DFT results

1. Y3Mg2Au3Cd in #38: r2SCAN spectral extent of optical hyperbolicity 0.00 eV, mean imaginary part of the interband dielectric function from 800 to 2500 nm 35
2. Ba2MnScTe5 in #36: r2SCAN+rVV10 saturation magnetization 0.15 T, spin polarization at the Fermi level 100 %
3. Na2CuCrF7 in #62: r2SCAN+U hull distance 6 meV/atom, density 3.57 g/cm^3
4. InScSeTe2 in #166, fixed BiScSeTe2 cell: rVV10 (remark: doubtful: differences from other cells or methods may come from unequal k-meshes, smearings or other settings) wavenumber of the lowest-lying optical phonon at the Brillouin zone centre (negative if imaginary) -41.63 1/cm
5. KOsONCl5 in #11: r2SCAN+rVV10 mean atomic volume 23.9 Å³/atom
6. La2Pt3ZnGa4 in P-4m2: r2SCAN optical dielectric constant (real part, 633 nm) -4.9, Im(ε) at 633 nm 15
7. A15 V3Au in Pm-3n: PBEsol wavenumber of the lowest-lying optical phonon at the Brillouin zone centre (negative if imaginary) 86.06 1/cm
8. FePd7Cu4 in #164: r2SCAN computed E_gap 0.00 eV
9. Tl2HgSnTe4 in I-42m: r2SCAN+rVV10 and r2SCAN stiffness matrix element C11 39.6 GPa, stiffness matrix element C12 19.5 GPa, stiffness matrix element C13 17.4 GPa, stiffness matrix element C33 56.7 GPa, stiffness matrix element C44 15.8 GPa, stiffness matrix element C66 15.7 GPa
10. Zr2PdGa2 in #127: r2SCAN 4p-projected electron count per Ga site in the occupied bands 2.4, gallium 4p band centre (filled states only, Fermi level at zero) -2.71 eV
11. Hf3Cr2Mn7 in #166: r2SCAN minimum chromium–manganese bond distance d_min 2.46 Å, minimum Mn–Mn interatomic distance 2.50 Å, minimum hafnium–manganese bond distance d_min 2.92 Å, minimum hafnium–chromium bond distance d_min 2.98 Å
12. FeTaTe3 in P21/m, start: HSE06: G0W0@HSE06 CBM spin splitting ΔE_CBM (G₀W₀/HSE06) 0.00 eV, energy separation between spin-up and spin-down valence band maxima from one-shot GW on HSE06 0.00 eV
13. FeRh5 in #65: r2SCAN computed E_gap 0.00 eV
14. MgZr2Pt2 in #127: r2SCAN compression modulus 145 GPa
15. Y2AlInO6 in Cm: MACE-MPA-0 (machine-learned potential) max. Γ phonon freq. (computed cell) 683.7 1/cm, YInO3–YAlO3 mixing energy (P63cm endmembers as reference) -1.048 meV/atom
16. Cu2ZnSnS4 in #112, 300 K: r2SCAN lattice thermal conductivity 9.3 W/m-K, lattice thermal conductivity without isotope scattering 9.4 W/m-K, κ_lat (grain size 100 nm) 3.7 W/m-K, lattice thermal diffusivity 4.9 mm²/s, constant-volume heat capacity 1.91 MJ/(m³ K), Cv-weighted anharmonic phonon linewidth as % of frequency 2.0 [measured: Cu2ZnSnS4 (I-4): thermal conductivity 4.72 W/(m K) (300 K)]